Computed values

Within r2SCAN, Sr$_3$Ga$_2$N$_4$ (C2/c, No. 15) is found to have an avg. Bader charge (Sr) of 1.46 e, an avg. Bader charge (Ga) of 1.42 e and an avg. Bader charge (N) of -1.80 e.
Nb$_2$V$_2$PdIn (Cmmm, No. 65) (1:1 superlattice) was studied in SCAN (remark: doubtful: it includes the strain energy of another functional's geometry), where its formation energy per atom equals -0.14 eV atom⁻¹.